Computed values

r2SCAN+rVV10 gives Cs2HgGeSe4 (space group C2/c) a cell volume (64 atoms) of 2170 Å³.

r²SCAN predicts that pyrite-type GeN2 has a cell volume (12 atoms) of 102.7 Å³.

r²SCAN predicts that NaSi5As2 (space group C2/m) has a cell volume (32 atoms) of 713.0 Å³ and a volume per atom of 22.28 Å³.

r2SCAN+rVV10 predicts that Ce4H(NH2)3N4 (space group Cm) has a cell volume of 393.8 Å³ and a number of formula units Z of 2.

r²SCAN gives V2W2CN3 (space group Pmm2) a cell volume of 76.06 Å³ and a number of atoms in the cell of 8.

GGA-PBEsol predicts that Rb2Pt3S4 (space group Fmmm) has a cell volume of 888.8 Å³ and a number of atoms in the cell of 36.

MS2 predicts that cubic PbTiO3 has a cell volume of 60.87 Å³ and a number of atoms in the cell of 5.

MACE-MPA-0 (machine-learned potential) gives BaAl2 (space group Fd-3m) a cell volume of 620.6 Å³ and a number of formula units Z of 8.

r²SCAN gives Li2NaPb (space group Fm-3m) a cell volume (Z = 4) of 341.9 Å³.

r²SCAN predicts that Rb4MgP2 (space group R-3m) has a cell volume (hexagonal axes) of 865.0 Å³, a number of atoms in the cell of 21 and a volume per atom of 41.19 Å³.

GGA-PBEsol gives Ca2Cu2Ga (space group C2/c) a cell volume (Z = 4) of 398.5 Å³.

r²SCAN predicts that BaCo2Ga6Al3 (space group P6/mmm) has a cell volume (Z = 1) of 207.5 Å³ and a volume per atom of 17.29 Å³.

r²SCAN predicts that Sc3HgO (space group Pm-3m) has a cell volume of 85.00 Å³ and a number of atoms in the cell of 5.

r²SCAN predicts that CaYIr4Ge4 (space group P4/mmm) has a cell volume (Z = 1) of 177.1 Å³ and a volume per atom of 17.71 Å³.

PBE+D3 predicts that MgPbGe2N4 (space group Cm) has a cell volume (Z = 2) of 230.1 Å³.

r2SCAN+U predicts that MnZrF6 (space group P63/mmc) has a cell volume (16 atoms) of 279.2 Å³ and a volume per atom of 17.45 Å³.

HSE gives Pd3InSnSe2 (space group R-3m) a cell volume (hexagonal axes, 21 atoms) of 418.8 Å³.

MACE-MPA-0 (machine-learned potential) predicts that PtTe (space group R-3m) has a cell volume (hexagonal axes) of 289.1 Å³ and a number of atoms in the cell of 12.

PET-OMat-S (machine-learned potential) predicts that TaFe4Al3 (space group P4/mmm) has a cell volume of 100.1 Å³, a number of atoms in the cell of 8 and a volume per atom of 12.51 Å³.

LDA gives 2H-Si0.5Ge0.5 a cell volume of 82.28 Å³ and a number of atoms in the cell of 4.

PET-OMat-S (machine-learned potential) gives Ti2TaVC2 (space group Cm) a cell volume of 154.7 Å³ and a number of formula units Z of 2.

r²SCAN predicts that RbLi5Mg3V4Si16O48 (space group P-1) has a cell volume (Z = 1) of 967.9 Å³ and a volume per atom of 12.57 Å³.

rev-vdW-DF2 gives AlOBr (space group Pca21) a cell volume of 243.6 Å³ and a number of atoms in the cell of 12.

TM predicts that LaY2Cu (space group P4/mmm) has a cell volume of 109.1 Å³, a number of atoms in the cell of 4 and a volume per atom of 27.27 Å³.

LDA predicts that GaP (space group R-3m) has a cell volume (hexagonal axes, Z = 6) of 235.1 Å³.

r²SCAN gives stannite Cu2CdSiTe4 (space group I-42m) a cell volume of 448.2 Å³ and a number of atoms in the cell of 16.

vdW-DF-C09 gives 1T-TaTe2 (space group P-3m1) a cell volume of 79.11 Å³ and a number of atoms in the cell of 3.

r2SCAN+rVV10 gives ordered AlSb0.25As0.75 (space group P-43m) a cell volume of 194.1 Å³ and a number of atoms in the cell of 8.

MACE-MPA-0 (machine-learned potential) predicts that NaBiHfTiO6 (space group F-43m) has a cell volume (40 atoms) of 513.1 Å³.

optB88-vdW gives Ag2CS3 (space group P21/m) a cell volume (Z = 2) of 251.5 Å³.

GGA-PBEsol predicts that ZrVSb (space group I4/mmm) has a cell volume (12 atoms) of 227.6 Å³ and a volume per atom of 18.97 Å³.

GGA-PBEsol predicts that CaScAs (space group I4/mmm) has a cell volume (12 atoms) of 276.0 Å³.